1. GeRhSc (space group P-62m, no. 189): r2SCAN modulus of rigidity 78.1 GPa, Young's modulus 200 GPa, Poisson's ratio ν 0.28, volumetric mass density 7.44 g/cm³, bulk modulus B 154 GPa, AU 0.07
2. Al3Th (space group P6_3/mmc, no. 194), (10-10) slab, top layer Th, then Al: r2SCAN work function φ 3.09 eV
3. In4Pd2SrY (space group Amm2, no. 38): r2SCAN volume-specific absorption cross-section σ_abs/V of a small sphere in H₂O (400–700 nm) 17 μm²/μm³, volume-specific absorption cross-section σ_abs/V of a small sphere in H₂O (700–1350 nm) 6.3 μm²/μm³
4. CaSb4Y3 (space group P2/c, no. 13): r²SCAN+rVV10 density of states at the Fermi level 0.33 per eV per atom
5. In2S4Yb (space group Cccm, no. 66): r2SCAN EFG tensor eigenvalue Vzz for In -11.4 ×10²¹ V/m², η of the EFG at In 0.69, magnitude of the In quadrupole coupling constant 213 MHz, highest nuclear quadrupole resonance frequency of indium 34.0 MHz
6. CrPt5 (space group P4/mmm): PBEsol heat of formation -0.12 eV per atom
7. Zr3Cu4Si2 (space group P-62m): r2SCAN modulus of rigidity 83.8 GPa, Young's modulus 212 GPa, Poisson's ratio ν 0.26, volumetric mass density 7.00 g/cm³, bulk modulus B 150 GPa, AU 0.51
8. BW2 (space group I4/mcm, no. 140), under biaxial strain of +1.5% in the (110) plane: MS2 DOS near EF (about ±0.2 eV) 0.565 states/eV per atom